| Formula | Space group | Functional | Real permittivity ε′ at 633 nm | Imaginary part of the relative permittivity at 633 nm |
|---|---|---|---|---|
| SnGa$_2$AgBa | Imm2, no. 44 | r²SCAN | -1.8 | 16 |